Task: estimate the r2SCAN+rVV10 result for Li$_3$Au (Fm$\bar{3}$m).
Answer: unit cell volume (Z = 4) 241.6 Å³

Q: What does GGA-PBEsol give for Ti$_5$NbC$_2$N$_4$ (Amm2)?
A: The unit cell volume is 251.8 Å³, the number of formula units Z is 2 and the volume per atom is 10.49 Å³.